Simulation summary

crystal & space group & functional & result \\
\hline
Mg$_2$TaRh$_5$B$_2$ & P4/mbm, no. 127 & r²SCAN & number of electrons in occupied 5d states per Ta atom 3.8; DOS-weighted average of E − E$_F$ over occupied Ta 5d states -3.73 eV; number of electrons in occupied 4d states per Rh atom 8.3; DOS-weighted average of E − E$_F$ over occupied Rh 4d states -3.44 eV; number of electrons in occupied 2p states per B atom 2.5; DOS-weighted average of E − E$_F$ over occupied B 2p states -4.85 eV \\
C$_{10}$H$_9$NO$_6$Zn & P$\bar{1}$, no. 2 & r2SCAN+rVV10 & number of electrons in occupied 2p states per C atom 2.5; band center ε_2p − E$_{VBM}$ of occupied C states -4.68 eV; number of electrons in occupied 2p states per O atom 4.8; band center ε_2p − E$_{VBM}$ of occupied O states -3.00 eV \\
V$_2$Pd$_9$Sn & P4/mmm, no. 123 & r²SCAN & number of electrons in occupied 3d states per V atom 3.6; DOS-weighted average of E − E$_F$ over occupied V 3d states -1.96 eV; number of electrons in occupied 4d states per Pd atom 9.3; DOS-weighted average of E − E$_F$ over occupied Pd 4d states -3.06 eV; number of electrons in occupied 5s states per Sn atom 1.4; DOS-weighted average of E − E$_F$ over occupied Sn 5s states -7.79 eV \\
Ca2Au17 & R-3m & r²SCAN & number of electrons in occupied 5d states per Au atom 9.8; DOS-weighted average of E − E$_F$ over occupied Au 5d states -4.39 eV \\